First-principles data

Task: estimate the HSE06+D3 result for C3H3BrN2S3 [P2_1/m].
Answer: unit cell volume 415.8 Å³, number of atoms in the cell 24 and volume per atom 17.32 Å³

Q: What does revPBE give for AuGaAl [F-43m]?
A: The unit cell volume is 231.6 Å³ and the number of atoms in the cell is 12.

Q: What does DFT-r2SCAN give for WRu2Cu [Pmmm]?
A: The unit cell volume is 54.87 Å³ and the number of atoms in the cell is 4.

Q: What does DFT (LDA) give for SnMoS4 [Cm]?
A: The unit cell volume (12 atoms) is 227.5 Å³.

Task: estimate the DFT-r2SCAN result for Pb4SnTe5 [R-3m].
Answer: unit cell volume (hexagonal axes) 1031 Å³ and number of formula units Z 3

Q: What does DFT (LDA) give for Al2SSe [P-6m2]?
A: The unit cell volume is 179.1 Å³ and the number of atoms in the cell is 8.

Task: estimate the DFT-PBE result for Sn2S3Te [Imm2].
Answer: unit cell volume 649.2 Å³ and number of atoms in the cell 24

Task: estimate the DFT-r2SCAN result for Nb6Pt3CuNi2 [C2/m].
Answer: unit cell volume 366.7 Å³ and number of formula units Z 2

Q: What does PET-OMat-S (machine-learned potential) give for Zn4Se3S [P-43m]?
A: The unit cell volume is 181.9 Å³ and the number of formula units Z is 1.

Task: estimate the DFT-PBEsol result for Ca2CoPt3 [R-3m] (remark: not the ground state).
Answer: unit cell volume (hexagonal axes, 18 atoms) 312.8 Å³

Q: What does DFT-PBEsol give for HfTiO4 (hafnium titanate) [I4_1/amd]?
A: The unit cell volume is 287.3 Å³ and the number of atoms in the cell is 24.

Q: What does vdW-DF3-opt2 give for La2YScO6 [P-6m2]?
A: The unit cell volume is 195.5 Å³ and the number of formula units Z is 1.

Task: estimate the DFT-r2SCAN result for NaSbO2 [C2/c].
Answer: unit cell volume 244.6 Å³ and number of formula units Z 4

Q: What does PET-OMat-S (machine-learned potential) give for ErNiAs [F-43m]?
A: The unit cell volume (12 atoms) is 221.4 Å³.

Task: estimate the r2SCAN-L result for ScS (scandium monosulfide) [P6_3/mmc].
Answer: unit cell volume 71.74 Å³ and number of atoms in the cell 4

Q: What does PBEsol+D3(BJ) give for Mg5SSeTe3 [R3m]?
A: The unit cell volume (hexagonal axes, 30 atoms) is 853.9 Å³ and the volume per atom is 28.46 Å³.

Task: estimate the PET-OMat-S (machine-learned potential) result for HfVSe4 [P4/mmm].
Answer: unit cell volume (Z = 1) 131.3 Å³

Q: What does SevenNet-l3i5 (machine-learned potential) give for ZrIrAl2 [Cmcm]?
A: The unit cell volume (Z = 4) is 273.6 Å³.

Q: What does revPBE+D3 give for Al4AsPSb2 [Cm]?
A: The unit cell volume is 407.4 Å³ and the number of formula units Z is 2.

Q: What does rVV10 give for MgCu4Tl [F-43m]?
A: The unit cell volume is 372.3 Å³ and the number of atoms in the cell is 24.

Q: What does DFT-PBEsol give for Cr4Mn3Ru [Pmmm]?
A: The unit cell volume (8 atoms) is 89.68 Å³.

Q: What does DFT (LDA) give for L12 Pd3Au [Pm-3m]?
A: The unit cell volume is 58.87 Å³ and the number of formula units Z is 1.

Task: estimate the DFT-HSE06 result for MgHfN2 [R-3m].
Answer: unit cell volume (hexagonal axes, Z = 3) 134.4 Å³

Task: estimate the DFT-PBEsol result for HfZr2TiN4 [Pmmm].
Answer: unit cell volume 89.24 Å³ and number of atoms in the cell 8

Q: What does r2SCAN+rVV10 give for B-type samarium oxide?
A: The unit cell volume (30 atoms) is 444.0 Å³.

Task: estimate the DFT-r2SCAN result for chalcopyrite CuGaSe2 [I-42d].
Answer: unit cell volume (16 atoms) 349.3 Å³ and volume per atom 21.83 Å³

Task: estimate the DFT-r2SCAN result for CsP3O8 [P-3].
Answer: unit cell volume (Z = 1) 166.2 Å³

Q: What does DFT-r2SCAN give for Ba4Sr3Ca2 [C2/m]?
A: The unit cell volume (18 atoms) is 1039 Å³.

Q: What does DFT-r2SCAN give for Ba2IrCuAl4 [Amm2]?
A: The unit cell volume (Z = 2) is 381.7 Å³.

Q: What does DFT-r2SCAN give for In2BP3 [I-4m2]?
A: The unit cell volume (Z = 2) is 244.7 Å³.

Q: What does DFT-r2SCAN give for In3Ga5P4As4 [Cm]?
A: The unit cell volume is 750.5 Å³ and the number of atoms in the cell is 32.

Q: What does DFT-r2SCAN give for Sr2GeO4 (strontium orthogermanate) [I4/mmm]?
A: The unit cell volume (14 atoms) is 181.6 Å³.